[r2SCAN] ZnCuPd (I4mm): free-carrier plasma energy without interband screening = 7.16 eV, minimum unscreened plasma energy over polarizations = 6.78 eV, lowest plasmon frequency = 11.98 eV, Q_LSP (−ε′/ε″) at 633 nm = 0.87, fraction of incident sunlight absorbed by an opaque specimen = 27 %, luminous transmittance T_lum for a 10 nm thin film = 35 %
[r2SCAN] Ir8Ca3B6 (Fmmm): free-carrier plasma energy without interband screening = 3.14 eV, minimum unscreened plasma energy over polarizations = 2.82 eV, lowest plasmon frequency = 18.15 eV, fraction of incident sunlight absorbed by an opaque specimen = 50 %, luminous transmittance T_lum for a 10 nm thin film = 27 %, hyperbolic spectral bandwidth Δ(ħω) = 0.00 eV
[r2SCAN] RuCo2La8 (C2/m): free-carrier plasma energy without interband screening = 2.05 eV, minimum unscreened plasma energy over polarizations = 1.75 eV, lowest plasmon frequency = 10.38 eV, Q_LSP (−ε′/ε″) at 633 nm = 0.29, fraction of incident sunlight absorbed by an opaque specimen = 38 %, luminous transmittance T_lum for a 10 nm thin film = 23 %
[r2SCAN] Zn2PtCaSi (Imm2): free-carrier plasma energy without interband screening = 5.80 eV, minimum unscreened plasma energy over polarizations = 5.38 eV, lowest plasmon frequency = 14.32 eV, Q_LSP (−ε′/ε″) at 633 nm = 0.90, fraction of incident sunlight absorbed by an opaque specimen = 33 %, luminous transmittance T_lum for a 10 nm thin film = 39 %
[r2SCAN] GaAu3Cu3 (P63/m): free-carrier plasma energy without interband screening = 6.43 eV, minimum unscreened plasma energy over polarizations = 5.67 eV, Q_LSP (−ε′/ε″) at 633 nm = 1.9, fraction of incident sunlight absorbed by an opaque specimen = 22 %, luminous transmittance T_lum for a 10 nm thin film = 38 %, hyperbolic spectral bandwidth Δ(ħω) = 0.00 eV
[r2SCAN] AlRuSc2 (P4/mmm): free-carrier plasma energy without interband screening = 4.37 eV, minimum unscreened plasma energy over polarizations = 4.13 eV, lowest plasmon frequency = 13.99 eV, fraction of incident sunlight absorbed by an opaque specimen = 47 %, luminous transmittance T_lum for a 10 nm thin film = 24 %, hyperbolic spectral bandwidth Δ(ħω) = 0.06 eV
[r2SCAN] YNiGe (Pnma): free-carrier plasma energy without interband screening = 3.58 eV, minimum unscreened plasma energy over polarizations = 3.14 eV, lowest plasmon frequency = 15.80 eV, fraction of incident sunlight absorbed by an opaque specimen = 52 %, luminous transmittance T_lum for a 10 nm thin film = 33 %, hyperbolic spectral bandwidth Δ(ħω) = 0.00 eV
[r2SCAN] Rh3Te2 (P21/m): free-carrier plasma energy without interband screening = 2.56 eV, minimum unscreened plasma energy over polarizations = 1.53 eV, lowest plasmon frequency = 20.89 eV, Q_LSP (−ε′/ε″) at 633 nm = 0.06, fraction of incident sunlight absorbed by an opaque specimen = 43 %, luminous transmittance T_lum for a 10 nm thin film = 21 %
[r2SCAN] SnFeNb (F-43m): free-carrier plasma energy without interband screening = 3.38 eV, lowest plasmon frequency = 15.98 eV, fraction of incident sunlight absorbed by an opaque specimen = 53 %, luminous transmittance T_lum for a 10 nm thin film = 22 %, mean imaginary dielectric constant ε₂ due to interband transitions at wavelengths of 800 to 2500 nm = 9.4
[r2SCAN] GaHf (Cmcm): free-carrier plasma energy without interband screening = 4.42 eV, minimum unscreened plasma energy over polarizations = 3.16 eV, lowest plasmon frequency = 15.54 eV, fraction of incident sunlight absorbed by an opaque specimen = 49 %, luminous transmittance T_lum for a 10 nm thin film = 34 %, hyperbolic spectral bandwidth Δ(ħω) = 0.00 eV
[r2SCAN] Pt3Pd (I4/mmm): free-carrier plasma energy without interband screening = 6.94 eV, minimum unscreened plasma energy over polarizations = 6.44 eV, Q_LSP (−ε′/ε″) at 633 nm = 1.0, fraction of incident sunlight absorbed by an opaque specimen = 21 %, luminous transmittance T_lum for a 10 nm thin film = 18 %, hyperbolic spectral bandwidth Δ(ħω) = 0.00 eV
[r2SCAN] GaNiMgSr (R3m): free-carrier plasma energy without interband screening = 4.43 eV, minimum unscreened plasma energy over polarizations = 2.00 eV, lowest plasmon frequency = 3.07 eV, width of the transparent region above the plasmon frequency = 0.00 eV, Q_LSP (−ε′/ε″) at 633 nm = 0.21, fraction of incident sunlight absorbed by an opaque specimen = 38 %
[r2SCAN] Ag2Mg4La (P42/mnm): free-carrier plasma energy without interband screening = 3.71 eV, minimum unscreened plasma energy over polarizations = 3.34 eV, lowest plasmon frequency = 10.76 eV, Q_LSP (−ε′/ε″) at 633 nm = 0.75, fraction of incident sunlight absorbed by an opaque specimen = 30 %, luminous transmittance T_lum for a 10 nm thin film = 26 %
[r2SCAN] Pd3Ba2P (Pmm2): free-carrier plasma energy without interband screening = 3.14 eV, minimum unscreened plasma energy over polarizations = 1.10 eV, lowest plasmon frequency = 9.50 eV, fraction of incident sunlight absorbed by an opaque specimen = 52 %, luminous transmittance T_lum for a 10 nm thin film = 38 %, hyperbolic spectral bandwidth Δ(ħω) = 0.00 eV
[r2SCAN] AuScY (Pnma): free-carrier plasma energy without interband screening = 2.13 eV, minimum unscreened plasma energy over polarizations = 1.76 eV, lowest plasmon frequency = 12.35 eV, Q_LSP (−ε′/ε″) at 633 nm = 0.11, fraction of incident sunlight absorbed by an opaque specimen = 49 %, luminous transmittance T_lum for a 10 nm thin film = 34 %
[r2SCAN] BiInAu3 (P21/m): free-carrier plasma energy without interband screening = 5.39 eV, minimum unscreened plasma energy over polarizations = 5.21 eV, lowest plasmon frequency = 10.79 eV, Q_LSP (−ε′/ε″) at 633 nm = 0.66, fraction of incident sunlight absorbed by an opaque specimen = 27 %, luminous transmittance T_lum for a 10 nm thin film = 19 %
[r2SCAN] Al2Au4AgY (R-3m): free-carrier plasma energy without interband screening = 5.82 eV, minimum unscreened plasma energy over polarizations = 4.31 eV, lowest plasmon frequency = 12.36 eV, Q_LSP (−ε′/ε″) at 633 nm = 1.2, fraction of incident sunlight absorbed by an opaque specimen = 28 %, luminous transmittance T_lum for a 10 nm thin film = 35 %
[r2SCAN] In4Pd2MgBa (Amm2): free-carrier plasma energy without interband screening = 4.17 eV, minimum unscreened plasma energy over polarizations = 3.66 eV, lowest plasmon frequency = 11.29 eV, Q_LSP (−ε′/ε″) at 633 nm = 0.43, fraction of incident sunlight absorbed by an opaque specimen = 36 %, luminous transmittance T_lum for a 10 nm thin film = 24 %
[r2SCAN] Pd6La2Ge3 (P-62m): free-carrier plasma energy without interband screening = 3.14 eV, lowest plasmon frequency = 12.13 eV, fraction of incident sunlight absorbed by an opaque specimen = 44 %, luminous transmittance T_lum for a 10 nm thin film = 23 %, hyperbolic spectral bandwidth Δ(ħω) = 0.00 eV, mean imaginary dielectric constant ε₂ due to interband transitions at wavelengths of 800 to 2500 nm = 33
[r2SCAN] NiGeSe (P21/c): free-carrier plasma energy without interband screening = 1.56 eV, minimum unscreened plasma energy over polarizations = 1.47 eV, lowest plasmon frequency = 19.74 eV, fraction of incident sunlight absorbed by an opaque specimen = 47 %, luminous transmittance T_lum for a 10 nm thin film = 15 %, hyperbolic spectral bandwidth Δ(ħω) = 0.00 eV
[r2SCAN] AlTb3 (Pm-3m): free-carrier plasma energy without interband screening = 3.74 eV, lowest plasmon frequency = 12.90 eV, Q_LSP (−ε′/ε″) at 633 nm = 0.65, fraction of incident sunlight absorbed by an opaque specimen = 40 %, luminous transmittance T_lum for a 10 nm thin film = 27 %, mean imaginary dielectric constant ε₂ due to interband transitions at wavelengths of 800 to 2500 nm = 29
[r2SCAN] KEuPd4 (F-43m): free-carrier plasma energy without interband screening = 3.06 eV, lowest plasmon frequency = 8.56 eV, Q_LSP (−ε′/ε″) at 633 nm = 0.13, fraction of incident sunlight absorbed by an opaque specimen = 46 %, luminous transmittance T_lum for a 10 nm thin film = 27 %, mean imaginary dielectric constant ε₂ due to interband transitions at wavelengths of 800 to 2500 nm = 23
[r2SCAN] Au4AgBa5 (P4/mmm): free-carrier plasma energy without interband screening = 5.01 eV, minimum unscreened plasma energy over polarizations = 4.86 eV, lowest plasmon frequency = 8.95 eV, Q_LSP (−ε′/ε″) at 633 nm = 0.07, fraction of incident sunlight absorbed by an opaque specimen = 48 %, luminous transmittance T_lum for a 10 nm thin film = 51 %
[r2SCAN] Mg2Pd3Au4 (C2/m): free-carrier plasma energy without interband screening = 6.14 eV, minimum unscreened plasma energy over polarizations = 5.73 eV, Q_LSP (−ε′/ε″) at 633 nm = 0.60, fraction of incident sunlight absorbed by an opaque specimen = 31 %, luminous transmittance T_lum for a 10 nm thin film = 34 %, hyperbolic spectral bandwidth Δ(ħω) = 0.00 eV